AlB2P2As in Imm2, at 2.5 GPa; DFT (r2SCAN); lowest ω_opt(Γ) (< 0 if imaginary) 123.9 1/cm
monoclinic RbNaZnS2 in C2/c, [010]–[100] shear strain: +1.8%; DFT (r2SCAN); lowest ω_opt(Γ) (< 0 if imaginary) 39.62 1/cm; ⟨ε∞⟩ 3.715; isotropically averaged refractive index n(λ → ∞) 1.927